With r²SCAN with HSE06 band edges, we obtain for Ce on Ca's site in CaAlSiO4F (space group C2/c) (in the growth that favours it most) a defect formation energy at mid-gap of -0.15 eV.